Computed values

With HSE06 hybrid DFT, we obtain for interstitial H in ZrS2 [P63mc] (remark: further charges may be stable) a (+/-) thermodynamic transition level above the valence band edge of 1.74 eV and a (+/-) thermodynamic transition level below the conduction band edge of 0.04 eV.